formula & space group & case & theory & remark & result \\
\hline
InNbO4 & P2/c, no. 13 & Pd_In, 1 in 4 & LDA & - & calculated ε(lowest unoccupied) − ε(highest occupied) 0.000 eV \\
Hg3SSe2 & Cmc21, no. 36 & - & HSE06 & - & calculated ε(lowest unoccupied) − ε(highest occupied) 0.145 eV \\
chalcopyrite ZnGeAs2 & - & - & GGA-PBEsol & - & calculated ε(lowest unoccupied) − ε(highest occupied) 0.150 eV \\
CuInAl4O8 & F-43m & neutral Al-on-In antisite, 56-atom cell & HSE06 & - & calculated ε(lowest unoccupied) − ε(highest occupied) 1.595 eV \\
Ge9Si7 & Cm, no. 8 & V_Ge^0 (site 3 of 9), 48-atom cell & LDA & - & calculated ε(lowest unoccupied) − ε(highest occupied) 0.000 eV \\
Cu2HgSnSSe3 & Cm & In substituting for Sn, 1 in 4 & LDA & - & calculated ε(lowest unoccupied) − ε(highest occupied) 0.000 eV \\
Sb4Te3 & R-3m, no. 166 & - & HSE06 & - & calculated ε(lowest unoccupied) − ε(highest occupied) 0.064 eV \\
Sn6GeSi5 & P3m1, no. 156 & V_Sn^0 (site 4 of 6), 36-atom cell & HSE06 & doubtful: the moment doesn't fit the electron count, so bands are partly filled on this k-mesh & calculated ε(lowest unoccupied) − ε(highest occupied) 0.000 eV; net spin magnetic moment per cell 1.478 μB; maximum site-projected spin moment 0.108 μB \\
Cu2HgSnTe4 & I-42m, no. 121 & Ge_Hg, 1 in 4 & HSE06 & - & calculated ε(lowest unoccupied) − ε(highest occupied) 0.000 eV \\
Ga4NP2As & Pm & neutral Ga-on-P antisite (site 2 of 2), 32-atom cell & r²SCAN & - & calculated ε(lowest unoccupied) − ε(highest occupied) 0.051 eV \\
HfZrS2Se2 & P3m1, no. 156 & Sb_Se (site 4 of 4), 1 in 16 & HSE06+D3(BJ) & - & calculated ε(lowest unoccupied) − ε(highest occupied) 0.000 eV \\
Sn7ZnO8 & Amm2 & Cu substituting for Sn (site 2 of 5), 1 in 14 & rVV10 & - & calculated ε(lowest unoccupied) − ε(highest occupied) 0.398 eV \\